At the r2SCAN+rVV10 level, gamma-glycine (C2H5O2N) shows a net magnetic moment of 0.00 μB/formula unit.
According to DFT (r2SCAN), Au7Be (C2/m) has a net magnetic moment of 0.00 μB/formula unit.
At the DFT (r2SCAN) level, Ag2CrSi (P4/nmm) shows a net magnetic moment of 0.00 μB/formula unit.
According to r2SCAN+rVV10, NiGa2Sb3 (Pm) has a net magnetic moment of 0.00 μB/formula unit.